DFT results

[PET-OMAD-S (machine-learned potential)] ZnSe (P63mc, #186): unit cell volume (Z = 10) = 447.4 Å³
[PBEsol] Sc3Pt2Ga (Immm, #71): unit cell volume = 219.4 Å³, number of formula units Z = 2, volume per atom = 18.28 Å³
[PBE] TiFeH6 (P63mc, #186): cell volume = 104.3 Å³, number of atoms in the cell = 16
[PBE] CoSb3 (Im-3): unit-cell volume = 756.3 Å³, number of atoms in the cell = 32, volume per atom = 23.63 Å³